Ga2 O6 Sr3 in P1 by r2SCAN => unit cell volume 534.6 Å³, number of formula units Z 3